We ran r2SCAN+rVV10 on Na2H2P2O6·6H2O [C2/c, No. 15] and found that its B0 is 34 GPa.

When a missing P atom (v_P) in LiBeP [P4/nmm, No. 129] (in the growth regime where the defect forms most readily) is calculated with r2SCAN with HSE06 band edges, the ΔEf(q = +3) with the Fermi energy at the VBM is 1.59 eV, the ΔEf(q = +2) with the Fermi energy at the VBM is 0.94 eV, the ΔEf(q = +1) with the Fermi energy at the VBM is 0.62 eV and the ΔEf(q = 0) with the Fermi energy at the VBM is 2.35 eV.

When TiPt2 [Cmcm] is calculated with r²SCAN, the partial DOS of Ti 3d states at EF per eV and Ti atom is 1.12 and the partial DOS of Pt 5d states at EF per eV and Pt atom is 0.40.

When RhCo3Zn4 [P4/mmm, No. 123] is calculated with HSE (remark: doubtful: the cell isn't fully relaxed), the lowest zone-centre optic mode frequency (negative when imaginary) is 56.55 cm-1.

When Sr2AgAu3Ge4 [P-4m2, No. 115] is calculated with r²SCAN, the formation enthalpy is -0.47 eV per atom.

When VHg2 [I4/mmm, No. 139] is calculated with HSE (remark: doubtful: the cell isn't fully relaxed), the DOS within ~0.4 eV of EF is 0.391 states/eV per atom and the maximum local spin moment is 2.871 Bohr magnetons.

When Nb4WSi3 [I4/mcm, No. 140] is calculated with r²SCAN, the absorption cross section per particle volume (C_abs/V) for a small sphere immersed in water, 400 to 700 nm is 12 μm²/μm³ and the absorption cross section per particle volume (C_abs/V) for a small sphere immersed in water, 700 to 1350 nm is 3.9 μm²/μm³.

When R-3m Bi(0001) on R-3 In6WO12(0001) is calculated with r2SCAN+rVV10, the shortest interatomic distance across the interface is 2.40 Å and the potential step due to the interface dipole is -0.35 eV.

When PdTa4S8 [P63/mmc] is calculated with r²SCAN, the B0 is 80 GPa.

When NaHg2O2Br [P6222] is calculated with r²SCAN, the mean Na Bader volume is 9.3 Å3, the mean Hg Bader volume is 23.3 Å3, the mean O Bader volume is 15.6 Å3 and the mean Br Bader volume is 36.1 Å3.

When Y2TaAs3O [Immm] is calculated with GGA-PBEsol, the volume is 20.7 Å³/atom.

We ran r²SCAN on Ba6Ir2In [Immm] and found that its number of electrons outside the atoms per formula unit is 0.19.